Task: estimate the vdW-DF-cx result for YAH (YAlO₃).
Answer: cell volume 117.6 Å³, number of formula units Z 2 and volume per atom 11.76 Å³

Task: estimate the LAK result for ScGaInYN₄ (space group Pm, #6).
Answer: cell volume 122.2 Å³ and number of formula units Z 1

Q: What does SCAN+rVV10 give for Mg₅S₂Te₃ (space group I-4m2, #119)?
A: The cell volume is 567.0 Å³, the number of formula units Z is 2 and the volume per atom is 28.35 Å³.

Q: What does PET-OMat-S (machine-learned potential) give for Cu₅SnSi (space group P4/mmm, #123)?
A: The cell volume is 100.0 Å³ and the number of formula units Z is 1.

Q: What does r²SCAN give for Hf₂TiIrAu₂Al₃ (space group Amm2, #38)?
A: The cell volume is 311.8 Å³ and the number of atoms in the cell is 18.

Q: What does LDA give for rock-salt GeS (space group Fm-3m)?
A: The cell volume (8 atoms) is 152.2 Å³.

Task: estimate the GGA-PBEsol result for Sc5Ir4Sn (space group P4/m).
Answer: cell volume 172.6 Å³, number of formula units Z 1 and volume per atom 17.26 Å³

Task: estimate the GGA-PBEsol result for Ti₃Pt₂NiSi₃ (space group P3m1, #156).
Answer: cell volume (Z = 1) 141.9 Å³

Q: What does r²SCAN give for LiFe₂MoO₆ (space group R3, #146)?
A: The cell volume (hexagonal axes, 30 atoms) is 304.5 Å³ and the volume per atom is 10.15 Å³.

Task: estimate the r²SCAN result for VCuI₂F (space group P2/m, #10).
Answer: cell volume (5 atoms) 121.1 Å³

Task: estimate the optB88-vdW result for ScGaTe₃ (space group Cmc2₁, #36).
Answer: cell volume 643.6 Å³, number of formula units Z 4 and volume per atom 32.18 Å³

Q: What does PET-OMAD-S (machine-learned potential) give for Ga4Al3InAs4Sb4 (space group Cm)?
A: The cell volume is 862.3 Å³ and the number of formula units Z is 2.